compound	symmetry	system	functional	remark	result
beta-AgBiSe<sub>2</sub>	-	native Bi interstitial (Bi<sub>i</sub>)	r²SCAN with HSE06 band edges	further charges may be stable	charge-state transition level (+3/+2) referenced to the VBM 0.72 eV; charge-state transition level (+3/+2) under the CBM 0.01 eV; charge-state transition level (+2/+1) referenced to the VBM 0.72 eV; charge-state transition level (+2/+1) under the CBM 0.00 eV; charge-state transition level (+1/0) referenced to the VBM 0.72 eV; charge-state transition level (+1/0) under the CBM 0.00 eV
4H-SiC	-	H substituting for C (H<sub>C</sub>), Wyckoff position 2a (0, 0, 0.19)	DD-RSH-CAM	-	no-phonon line energy for hole trapping by the defect in charge state 0 2.12 eV; reorganisation energy λ for hole capture by a centre of charge 0 0.41 eV; avg. phonon energy (h⁺ capture at q = 0) 80 meV; Huang–Rhys factor S (lower bound, hole capture, q = 0) 5.1; classical activation energy for non-radiative capture of a hole by the defect with charge 0 1.78 eV; E<sub>em</sub> (radiative h⁺ capture, initial charge 0) 1.71 eV
TiSnSe<sub>4</sub>	P222<sub>1</sub>	-	DFT-r2SCAN	-	lowest optical phonon frequency at Γ (imaginary shown as negative) 34.24 1/cm; lattice thermal conductivity (κ<sub>xx</sub> + κ<sub>yy</sub> + κ<sub>zz</sub>)/3 at 300 K 0.950 W m-1 K-1; Tr(κ<sub>L</sub>)/3 at 300 K with zero isotopic mass variance 0.963 W m-1 K-1
BaYbFe<sub>4</sub>O<sub>7</sub>	P2<sub>1</sub>	-	r²SCAN+U	One compound that might be among its lowest competing phases, Yb4Fe9O17 (structure by analogy, space group C2, with 30 atoms in its primitive cell), went uncalculated, so the energy above the hull may be too low	hull distance 30 meV per atom
Sc3MoO6	R-3	at 300 K	r²SCAN+U	-	cubic-to-harmonic force ratio in percent at classical thermal displacements 15; four-phonon percentage of the total scattering rate of heat-carrying phonons 3; percentage contribution of tunneling to thermal conductivity 5
CuBSeS	I212121	-	DFT-r2SCAN	-	dimensionless Fröhlich hole–phonon coupling constant 0.226; polaron binding energy E<sub>p</sub> (holes) 13 meV; ⟨ħω_LO⟩ 56 meV
CaCu<sub>2</sub>Te<sub>2</sub>	P-3m1	-	DFT-HSE06	-	heat of formation -0.83 eV/atom
h-YInO<sub>3</sub>	-	native O interstitial (O<sub>i</sub>)	r²SCAN with HSE06 band edges	-	charge-state transition level (+2/+1) referenced to the VBM 0.44 eV; charge-state transition level (+2/+1) under the CBM 3.13 eV; charge-state transition level (+1/0) referenced to the VBM 0.92 eV; charge-state transition level (+1/0) under the CBM 2.64 eV; charge-state transition level (0/-1) referenced to the VBM 2.14 eV; charge-state transition level (0/-1) under the CBM 1.42 eV